Within r2SCAN, Li3PmTb2Se6 (lithium promethium terbium selenide) in C2/m, No. 12 (remark: 4f levels left out) is found to have an energy above hull of 1 meV/atom and a density of 5.58 g/cm³.

Within r2SCAN, Ba3Ga2(HPO3)6 in R-3, No. 148 is found to have an energy above hull of 0.0 meV/atom, a cohesive energy of 4.97 eV/atom and a density of 3.77 g/cm³.